According to HSE06+D3, Cu2CdGeTe3Se [Cm] has a total magnetic moment of 0.00 μB/formula unit. According to PBEsol+SOC, Mn2Co4AlGe [P4/mmm] (remark: another spin order may be lower) has a net magnetic moment of 9.00 μB/formula unit. At the HSE06 level, Mn2SeS [R-3m] shows a magnetic moment of 0.00 μB/formula unit. At the r2SCAN level, CaGd2MgAlSi3O11N [F222] (remark: the magnetic order is undecided) shows a total spin moment per formula unit of 0.00 μB. According to HSE06, MoRu [Pm-3m] (remark: doubtful; another spin order may be lower) has a magnetic moment of 1.45 μB/formula unit. According to r2SCAN, MgIn2SiN4 [Pc] has a total magnetic moment of 0.00 μB per formula unit. At the r²SCAN+rVV10 level, FeVTe2 [P3m1] (remark: the magnetic order is undecided) shows a total magnetic moment per formula unit of 0.00 μB. At the optPBE-vdW level, RuCo6Ag3 [P3m1] (remark: another spin order may be lower) shows a net magnetic moment of 9.15 μB per formula unit. According to v2-sregTM, layered perovskite Sr2VO4 (remark: other calculations of this phase find no net moment) has a magnetic moment of 0.97 μB per formula unit. According to PBE, Ni2BeH [I-4m2] has a magnetic moment of 0.00 μB/formula unit. According to r²SCAN+rVV10, IrCo5 [P-62m] has a net magnetic moment of 9.66 μB/formula unit. According to r2SCAN, Co5Ru4 [I4/mmm] (remark: another spin order may be lower) has a total spin moment of 12.18 μB per formula unit.